Computed values

Within DFT (r2SCAN), Ca2Pt2Ga [Immm, no. 71] (lattice fixed to that of Ca2Pt2Sn) is found to have a softest optical mode frequency at q = 0 (negative if unstable) of 67.55 cm^-1, an e-ph coupling constant of 0.377 and an electron MFP at 300 K of 8.200 nm.
CoCuO4 [Cmmm] was studied in DFT-PBEsol (remark: doubtful), where its softest optical mode frequency at q = 0 (negative if unstable) equals -65.95 cm^-1.
Within PET-OMAD-S (machine-learned potential), chalcopyrite zinc silicon nitride is found to have a softest optical mode frequency at q = 0 (negative if unstable) of 167.6 cm^-1, an average lattice thermal conductivity at 300 K of 46.23 W/(m K), a basal-plane (⊥ c) lattice thermal conductivity at T = 300 K of 45.94 W/(m K), a lattice thermal conductivity κL along c at 300 K of 46.83 W/(m K) and a directionally averaged lattice thermal conductivity at 300 K without isotope scattering of 48.67 W/(m K).
Within PET-MAD-S 1.6 (machine-learned potential), NbRu2Cu [Fm-3m, no. 225] is found to have a softest optical mode frequency at q = 0 (negative if unstable) of 156.3 cm^-1.
CsHF [C2/m] (+1.5% uniaxial strain along [100], other dimensions held) was studied in DFT-PBEsol, where its softest optical mode frequency at q = 0 (negative if unstable) equals 35.47 cm^-1, its average ε∞ equals 2.175 and its polarization-averaged long-wavelength refractive index equals 1.475.
Within hybrid DFT (HSE06), VRh3Ga2 [P4/mmm, no. 123] is found to have a softest optical mode frequency at q = 0 (negative if unstable) of 86.53 cm^-1.
Within hybrid DFT (HSE06), Au3SeF2 [Immm, no. 71] is found to have a softest optical mode frequency at q = 0 (negative if unstable) of -48.01 cm^-1.
Within GFN1-xTB (tight binding), Pb3SnSe3Te [R3m] (-2% biaxial strain in the (0001) plane) is found to have a softest optical mode frequency at q = 0 (negative if unstable) of 32.51 cm^-1.
LiMgCuSn [F-43m, no. 216] was studied in DFT-PBEsol, where its softest optical mode frequency at q = 0 (negative if unstable) equals 129.5 cm^-1, its e-ph coupling constant equals 0.235 and its electron MFP at 300 K equals 18.78 nm.
Ti4Ga3 [P6/mmm, no. 191] was studied in PET-MAD-S 1.6 (machine-learned potential), where its softest optical mode frequency at q = 0 (negative if unstable) equals 130.6 cm^-1.
Ta4ZrVN6 [P-6, no. 174] was studied in DFT-PBEsol, where its softest optical mode frequency at q = 0 (negative if unstable) equals 148.7 cm^-1, its phonon-limited basal-plane resistivity at 300 K equals 22.04 μΩ-cm, its phonon-limited resistivity along the c axis at 300 K equals 18.12 μΩ-cm, its e-ph coupling constant equals 0.234 and its electron MFP at 300 K equals 14.41 nm.
Within DFT-PBEsol, FrPtF6 [R-3m] (+2% biaxial strain in the (0001) plane) is found to have a softest optical mode frequency at q = 0 (negative if unstable) of 34.40 cm^-1.
Zn3CdAl2P2N8 [P1, no. 1] was studied in hybrid DFT (HSE06), where its softest optical mode frequency at q = 0 (negative if unstable) equals 112.5 cm^-1.
Within DFT-PBEsol, SrAlSn3 [I4mm, no. 107] is found to have a softest optical mode frequency at q = 0 (negative if unstable) of 47.86 cm^-1.
Within rVV10, InSbSeTe2 [C2/m, no. 12] (lattice fixed to that of BiSbSeTe2) is found to have a softest optical mode frequency at q = 0 (negative if unstable) of 34.41 cm^-1.
P [P2/m] (+1% uniaxial strain along [010], other dimensions held) was studied in rVV10, where its softest optical mode frequency at q = 0 (negative if unstable) equals 146.7 cm^-1.